monoclinic Na2BiInSe4 (#10)
functional: r2SCAN+rVV10
quadrupole coupling size (In): 13.9 MHz
highest NQR line (In): 2.20 MHz

monoclinic La2Ni2Ge (#15)
functional: r2SCAN
quadrupole coupling size (Ni): 36.0 MHz
highest NQR line (Ni): 18.3 MHz
field gradient Vzz (Ge): 4.34 ×10²¹ V/m²
field gradient's asymmetry (Ge): 0.26
quadrupole coupling size (Ge): 20.6 MHz
highest NQR line (Ge): 3.41 MHz

tetragonal BaEuH2Br2 (#99)
functional: r2SCAN
quadrupole coupling size (Eu): 102 MHz
highest NQR line (Eu): 30.5 MHz
field gradient Vzz (H): 0.023 ×10²¹ V/m²
field gradient's asymmetry (H): 0.59
quadrupole coupling size (H): 0.0016 MHz
highest NQR line (H): 0.0014 MHz

Zr4NbAl3 (P4/mmm)
functional: r2SCAN
quadrupole coupling size (Nb): 54.3 MHz
highest NQR line (Nb): 9.05 MHz

Th2H2TeS2 (R-3m)
functional: r2SCAN+rVV10
quadrupole coupling size (S): 1.18 MHz
highest NQR line (S): 0.591 MHz

Sr4As2Se (Fd-3m)
functional: r2SCAN+rVV10
quadrupole coupling size (As): 49.5 MHz
highest NQR line (As): 24.7 MHz
field gradient Vzz (Se): 0.00 ×10²¹ V/m²

SrCaAl (Pnma)
functional: r2SCAN
quadrupole coupling size (Ca): 1.58 MHz
highest NQR line (Ca): 0.332 MHz
field gradient Vzz (Al): 2.09 ×10²¹ V/m²
field gradient's asymmetry (Al): 0.28
quadrupole coupling size (Al): 7.42 MHz
highest NQR line (Al): 2.19 MHz

orthorhombic CaCu2Ga5 (#71)
functional: r2SCAN
quadrupole coupling size (Cu): 7.23 MHz
highest NQR line (Cu): 3.75 MHz

monoclinic La4CuGa (#11)
functional: r2SCAN
quadrupole coupling size (Ga): 8.86 MHz
highest NQR line (Ga): 4.80 MHz

monoclinic RbCa2NpBr8 (#10)
functional: r2SCAN+U
quadrupole coupling size (Ca): 1.04 MHz
highest NQR line (Ca): 0.213 MHz

orthorhombic CoRuIr2O8 (#65)
functional: r2SCAN+U
quadrupole coupling size (Ru): 124 MHz
highest NQR line (Ru): 36.1 MHz

CsK2VF6 (P21/c)
functional: r2SCAN+U
quadrupole coupling size (K): 2.61 MHz
highest NQR line (K): 1.48 MHz
field gradient Vzz (V): 8.64 ×10²¹ V/m²
field gradient's asymmetry (V): 0.14
quadrupole coupling size (V): 10.9 MHz
highest NQR line (V): 2.32 MHz